DFT results

r2SCAN gives Sr2YRh4Sb3 (P-4m2) a wavelength of the dip in reflectivity of 480 nm and a reflectivity at the dip of 41 %.

HSE06 gives SnS2 (tin(IV) sulfide) (R-3m) (constrained to the ZrS2 lattice) a calculated minimum direct band gap of 2.145 eV. As measured, unstrained SnS2 (CdI2 type, P-3m1) has a smallest direct gap of 2.88 eV (single crystal, forbidden direct transitions, optical absorption).

r²SCAN+rVV10 predicts that a tetragonal HfH2(101)/rhombohedral MgB9N(10-11) stack (remark: this method failed a lab check: work of separation) has a W_sep of 2.87 J/m².

r²SCAN+rVV10 gives Ca2RhSb2 (C2/m) a ΔE_f of -0.95 eV per atom.